Calculated properties

TiAgCuFr2Se4 (C222, no. 21) | r2SCAN | lowest Γ-point phonon frequency excluding acoustic modes (imaginary reported as negative) 22.63 1/cm
Cu2SiS3 (Cmc2_1, no. 36) | PBEsol | lowest Γ-point phonon frequency excluding acoustic modes (imaginary reported as negative) 67.45 1/cm | direction-averaged lattice contribution to the thermal conductivity at room temperature 6.991 W m⁻¹ K⁻¹ | average lattice thermal conductivity of the isotopically pure crystal at room temperature 7.040 W m⁻¹ K⁻¹; vs experimental value: thermal conductivity 2.3 W/(m K) (high-temperature form, 300 K)
Pd2YGe2 (I4/mmm, no. 139), +1% uniaxial deformation along [100], cell otherwise fixed | PET-OMat-S (machine-learned potential) | lowest Γ-point phonon frequency excluding acoustic modes (imaginary reported as negative) 77.33 1/cm
Ti8Ru3Pd (P4/mmm) | r2SCAN | lowest Γ-point phonon frequency excluding acoustic modes (imaginary reported as negative) 56.44 1/cm
In3Ga2B2As7 (R3m) | GFN1-xTB (tight binding) | lowest Γ-point phonon frequency excluding acoustic modes (imaginary reported as negative) -46.80 1/cm
AlLu (Pm-3m, no. 221), +1.6% uniaxial deformation along [001], cell otherwise fixed | SevenNet-l3i5 (machine-learned potential) | lowest Γ-point phonon frequency excluding acoustic modes (imaginary reported as negative) 230.0 1/cm
ZrHfSe3Te (P3m1, no. 156) | r²SCAN+rVV10 | lowest Γ-point phonon frequency excluding acoustic modes (imaginary reported as negative) 21.92 1/cm
Rb2ScGaBr6 (R-3) | r2SCAN | lowest Γ-point phonon frequency excluding acoustic modes (imaginary reported as negative) 10.62 1/cm | average ε∞ 3.657 | polarization-averaged long-wavelength refractive index 1.912 | birefringence Δn (ne − no) -0.030
RhAuO2 (R-3m, no. 166) | LDA | lowest Γ-point phonon frequency excluding acoustic modes (imaginary reported as negative) 104.1 1/cm
CdAs2 (I4122), -2% biaxial strain in the (001) plane | PBEsol | lowest Γ-point phonon frequency excluding acoustic modes (imaginary reported as negative) 48.19 1/cm
MoV2TaS6 (R3, no. 146), at 5 GPa | PBEsol | lowest Γ-point phonon frequency excluding acoustic modes (imaginary reported as negative) 106.4 1/cm
Bi4Sr3BaCs4 (I-42m, no. 121), biaxial ε∥ = +0.8%, (001) plane | r2SCAN | lowest Γ-point phonon frequency excluding acoustic modes (imaginary reported as negative) 24.03 1/cm
Al2PtMo (P4/mmm, no. 123), ε_biax = -3% in the (001) plane, all other strains zero | HSE06 | lowest Γ-point phonon frequency excluding acoustic modes (imaginary reported as negative) 111.8 1/cm
Ta2WSiC4 (P3m1) | r2SCAN | lowest Γ-point phonon frequency excluding acoustic modes (imaginary reported as negative) 59.57 1/cm
NiV3Ta2 (R-3m, no. 166) | r2SCAN | lowest Γ-point phonon frequency excluding acoustic modes (imaginary reported as negative) 129.3 1/cm
InGaS3 (Cmc21), -1.5% biaxial strain in the (010) plane | PET-OMat-S+D3(BJ) (machine-learned potential) | lowest Γ-point phonon frequency excluding acoustic modes (imaginary reported as negative) 38.81 1/cm
BiPdCe (P6_3/mmc, no. 194), lattice parameters set to CePdSb values | PBEsol | lowest Γ-point phonon frequency excluding acoustic modes (imaginary reported as negative) -74.57 1/cm
Al3CuN2S2 (P-4m2, no. 115) | r2SCAN (remark: doubtful) | lowest Γ-point phonon frequency excluding acoustic modes (imaginary reported as negative) 88.28 1/cm
PdSrP (P-6m2, no. 187) | SevenNet-0 (machine-learned potential) | lowest Γ-point phonon frequency excluding acoustic modes (imaginary reported as negative) 77.49 1/cm
Sr3Na3P2Sb (P-62m, no. 189) | PET-OMat-S (machine-learned potential) | lowest Γ-point phonon frequency excluding acoustic modes (imaginary reported as negative) 71.28 1/cm
MoRb3O3F3 (R3, no. 146) | PBEsol | lowest Γ-point phonon frequency excluding acoustic modes (imaginary reported as negative) 62.61 1/cm
BiCrO3 (bismuth chromite) (R-3c, no. 167) | PET-OMat-S (machine-learned potential) (remark: not the ground state) | lowest Γ-point phonon frequency excluding acoustic modes (imaginary reported as negative) -134.4 1/cm
BiCu2LaO2Se2 (P4mm, no. 99) | PBEsol | lowest Γ-point phonon frequency excluding acoustic modes (imaginary reported as negative) 52.85 1/cm
ZnHg2MgSe4 (R3m, no. 160) | PBEsol | lowest Γ-point phonon frequency excluding acoustic modes (imaginary reported as negative) 19.80 1/cm
Cd3CaO4 (Pm-3m, no. 221) | PET-MAD-S 1.6 (machine-learned potential) | lowest Γ-point phonon frequency excluding acoustic modes (imaginary reported as negative) 100.8 1/cm
rutile SnO2 (P42/mnm), +1% biaxial strain in the (100) plane | PET-OMAD-S+D3(BJ) (machine-learned potential) | lowest Γ-point phonon frequency excluding acoustic modes (imaginary reported as negative) 141.1 1/cm
NiCu3In2 (P-3m1), -1.2% biaxial strain in the (10-10) plane | MACE-MPA-0 (machine-learned potential) | lowest Γ-point phonon frequency excluding acoustic modes (imaginary reported as negative) 69.00 1/cm
LuCu2Si (Cmcm) | PET-OMAD-S (machine-learned potential) | lowest Γ-point phonon frequency excluding acoustic modes (imaginary reported as negative) -64.64 1/cm
Sn3Ag2 (P-3m1, no. 164) | HSEsol | lowest Γ-point phonon frequency excluding acoustic modes (imaginary reported as negative) 50.21 1/cm
kotulskite (PdTe) (P63/mmc) | LDA | lowest Γ-point phonon frequency excluding acoustic modes (imaginary reported as negative) 76.14 1/cm
Zr2Se (P6_3/mmc, no. 194), biaxial ε∥ = +0.5%, (11-20) plane | r2SCAN | lowest Γ-point phonon frequency excluding acoustic modes (imaginary reported as negative) 81.42 1/cm
PtIr (Pmma, no. 51), lattice parameters set to CoPt values | MACE-MPA-0 (machine-learned potential) | lowest Γ-point phonon frequency excluding acoustic modes (imaginary reported as negative) 105.2 1/cm